Q: What does r2SCAN give for orthorhombic BeSeO3·H2O (space group P212121, no. 19)?
A: The average on-site harmonic force constant for beryllium is 255 N/m, the average on-site harmonic force constant for hydrogen is 243 N/m, the average on-site harmonic force constant for selenium is 575 N/m and the average on-site harmonic force constant for oxygen is 350 N/m.

Task: estimate the r2SCAN result for monoclinic K4Mo2O6S2·3H2O (space group C2/c, no. 15).
Answer: average on-site harmonic force constant for potassium 36 N/m, average on-site harmonic force constant for molybdenum 881 N/m, average on-site harmonic force constant for oxygen 345 N/m, average on-site harmonic force constant for hydrogen 265 N/m and average on-site harmonic force constant for sulfur 133 N/m

Task: estimate the r²SCAN+rVV10 result for orthorhombic gallium(III) selenide (space group Imm2, no. 44).
Answer: average on-site harmonic force constant for gallium 157 N/m and average on-site harmonic force constant for selenium 134 N/m

Task: estimate the r2SCAN result for orthorhombic rubidium barium phosphate (space group Pnma, no. 62).
Answer: average on-site harmonic force constant for rubidium 53 N/m, average on-site harmonic force constant for barium 98 N/m, average on-site harmonic force constant for phosphorus 988 N/m and average on-site harmonic force constant for oxygen 295 N/m

Q: What does r2SCAN give for tetragonal titanium copper phosphide TiCu2P (space group I41/amd, no. 141)?
A: The average on-site harmonic force constant for titanium is 156 N/m, the average on-site harmonic force constant for copper is 121 N/m and the average on-site harmonic force constant for phosphorus is 182 N/m.

Task: estimate the r²SCAN+rVV10 result for monoclinic Pb2CdO2Br2 (space group C2/m, no. 12).
Answer: average on-site harmonic force constant for lead 116 N/m, average on-site harmonic force constant for cadmium 129 N/m, average on-site harmonic force constant for oxygen 132 N/m and average on-site harmonic force constant for bromine 44 N/m

Q: What does r2SCAN give for tetragonal indium aluminum phosphide InAlP2 (space group I-42d, no. 122)?
A: The average on-site harmonic force constant for indium is 146 N/m, the average on-site harmonic force constant for aluminum is 175 N/m and the average on-site harmonic force constant for phosphorus is 182 N/m.

Task: estimate the r²SCAN+rVV10 result for Sn3WO6 (space group C2/c).
Answer: average on-site harmonic force constant for tin 148 N/m, average on-site harmonic force constant for tungsten 733 N/m and average on-site harmonic force constant for oxygen 208 N/m

Task: estimate the r2SCAN result for trigonal YCu3(OH)6Cl3 (space group P-3m1, no. 164).
Answer: average on-site harmonic force constant for yttrium 174 N/m, average on-site harmonic force constant for copper 212 N/m, average on-site harmonic force constant for oxygen 398 N/m, average on-site harmonic force constant for hydrogen 261 N/m and average on-site harmonic force constant for chlorine 43 N/m

Q: What does r2SCAN give for CoAlCr4S8 (space group F-43m)?
A: The average on-site harmonic force constant for cobalt is 109 N/m, the average on-site harmonic force constant for aluminum is 183 N/m, the average on-site harmonic force constant for chromium is 192 N/m and the average on-site harmonic force constant for sulfur is 159 N/m.

Q: What does r2SCAN give for hexagonal KSrBe2(BO3)2F (space group P63/m, no. 176)?
A: The average on-site harmonic force constant for potassium is 51 N/m, the average on-site harmonic force constant for strontium is 119 N/m, the average on-site harmonic force constant for beryllium is 263 N/m, the average on-site harmonic force constant for boron is 643 N/m, the average on-site harmonic force constant for oxygen is 359 N/m and the average on-site harmonic force constant for fluorine is 119 N/m.

Q: What does r2SCAN give for monoclinic K3Tm(PO4)2 (space group P21/m, no. 11)?
A: The average on-site harmonic force constant for potassium is 54 N/m, the average on-site harmonic force constant for thulium is 221 N/m, the average on-site harmonic force constant for phosphorus is 1016 N/m and the average on-site harmonic force constant for oxygen is 320 N/m.

Task: estimate the r²SCAN+rVV10 result for monoclinic gold monosulfide (space group C2/m, no. 12).
Answer: average on-site harmonic force constant for gold 178 N/m and average on-site harmonic force constant for sulfur 174 N/m

Q: What does r2SCAN give for C40 niobium disilicide (space group P6222, no. 180)?
A: The average on-site harmonic force constant for niobium is 288 N/m and the average on-site harmonic force constant for silicon is 155 N/m.

Task: estimate the r2SCAN result for Cs2KAgF6 (space group Fm-3m).
Answer: average on-site harmonic force constant for cesium 26 N/m, average on-site harmonic force constant for potassium 68 N/m, average on-site harmonic force constant for silver 377 N/m and average on-site harmonic force constant for fluorine 77 N/m

Task: estimate the r²SCAN+U result for hexagonal cobalt manganese oxide CoMn3O8 (space group P63mc, no. 186).
Answer: average on-site harmonic force constant for cobalt 462 N/m, average on-site harmonic force constant for manganese 456 N/m and average on-site harmonic force constant for oxygen 254 N/m